AsNb₃Te₃ (P6₃/m)
functional: DFT-r2SCAN
heat capacity C_p at 300 K: 170.1 J/(mol K)
specific heat c at T = 300 K: 0.231 J/(g K)
electronic part of the specific heat: 2.1 J/(mol K)

ordered Hf₀.₁₂₅Ti₀.₈₇₅N (Fm3̄m)
functional: DFT-r2SCAN
heat capacity C_p at 300 K: 39.0 J/(mol K)
specific heat c at T = 300 K: 0.498 J/(g K)
electronic part of the specific heat: 0.6 J/(mol K)

Sr11In7 (Fm-3m)
functional: DFT-r2SCAN
heat capacity C_p at 300 K: 459 J/(mol K)
specific heat c at T = 300 K: 0.260 J/(g K)
electronic part of the specific heat: 7 J/(mol K)

Si₃W₅ (I4/mcm)
functional: DFT-r2SCAN
heat capacity C_p at 300 K: 183.2 J/(mol K)
specific heat c at T = 300 K: 0.183 J/(g K)
electronic part of the specific heat: 2.4 J/(mol K)
measured: heat capacity 181.38 J/(mol K) (298.15 K)

alpha-O₂Pb
functional: DFT-r2SCAN
heat capacity C_p at 300 K: 61.8 J/(mol K)
specific heat c at T = 300 K: 0.258 J/(g K)
measured: heat capacity 14.87 cal/(mol K) (α (columbite))

ordered Hf₀.₂₅Ti₀.₇₅N (Pm3̄m)
functional: DFT-r2SCAN
heat capacity C_p at 300 K: 39.8 J/(mol K)
specific heat c at T = 300 K: 0.421 J/(g K)
electronic part of the specific heat: 0.6 J/(mol K)

AgPPd₅ (P4/mmm)
functional: DFT-r2SCAN
heat capacity C_p at 300 K: 172.9 J/(mol K)
specific heat c at T = 300 K: 0.258 J/(g K)
electronic part of the specific heat: 2.1 J/(mol K)

Ru₇Ta (P6̄m2)
functional: DFT-r2SCAN
heat capacity C_p at 300 K: 195.2 J/(mol K)
specific heat c at T = 300 K: 0.220 J/(g K)
electronic part of the specific heat: 5.6 J/(mol K)